First-principles data

CuHf (P4/nmm) by r²SCAN → hafnium 5d occupation number per atom 3.2, barycentre of the filled part of the Hf 5d band referenced to the Fermi energy -1.93 eV, copper 3d occupation number per atom 9.7, barycentre of the filled part of the Cu 3d band referenced to the Fermi energy -3.49 eV
Bi5InSr2 (I4/mmm) by r2SCAN+rVV10 → rigidity modulus 12.4 GPa, Young's modulus (Y) 34.1 GPa, Poisson's ratio 0.37, crystallographic density D_x 8.90 g/cm^3, bulk modulus 44.9 GPa, universal anisotropy index A^U 1.9
PbSnTe2 (R-3m) by r2SCAN+rVV10 → B/G ratio 1.53, longitudinal speed of sound 3.41 km/s, speed of sound (transverse waves) 2.01 km/s, average acoustic velocity 2.23 km/s, T_Debye 207 K, lower limit of lattice thermal conductivity 0.40 W/(m K); vs measured: Pb0.50Sn0.50Te (alloy, NaCl type, Fm-3m): Debye temperature 181.7 K (6.8e+19 carriers per cm³, from elastic constants)
zircon-type ZrSiO4, Al at the Si position (Al_{Si}) by HSE (remark: shallow levels aren't counted) → highest stable q 1 e, lowest stable charge state q_min -1 e
BaLaCoO4 (P212121) by r2SCAN+U → mean Co spin magnetic moment including the spin polarization it induces 4 μ_B
ClCs6Dy21S34 (C2/m) by r2SCAN+rVV10 → formation energy -2.37 eV atom⁻¹
CoHg8As7P8 (P1) by r²SCAN → rigidity modulus 12 GPa, Young's modulus (Y) 32 GPa
Co2LaRh (R-3m) by GGA-PBEsol (remark: without LO-TO splitting) → highest Γ-point phonon frequency 244 cm-1